GGA-PBEsol gives In2Ga2P3As [Cm] a ΔE_f of -0.3 eV/atom.

r2SCAN with the coupling to phonons gives La5AcIn2 [I4/mmm] a r2SCAN Sommerfeld coefficient of 133.42 mJ/(mol K²).

r²SCAN gives Ra2Sn [Pnma] a crystal density of 6.48 g/cc, a signed distance to the hull of all other phases (positive above) of -54 meV per atom and a cohesive energy of 2.69 eV/atom.

HSE predicts that Bi2ScO4I [P4/mmm] has a calculated lowest direct bandgap of 2.91 eV.